Compound & Symmetry & Theory & Result \\
\hline
FeIrNiAl & Pmmm & PET-OMat-S (machine-learned potential) & volume of the conventional unit cell (Z = 1) 51.10 Å³; volume per atom 12.77 Å³ \\
coloradoite (mercuric telluride) & - & PBE & volume of the conventional unit cell 295.0 Å³; number of atoms in the cell 8 \\
Mg2Sc2S2Se3 & P-3m1 & r2SCAN+D3(BJ)-ATM & volume of the conventional unit cell 219.7 Å³; number of atoms in the cell 9 \\
Ca2Ag2Sn2Te5 & P3m1 & r2SCAN & volume of the conventional unit cell (11 atoms) 334.1 Å³ \\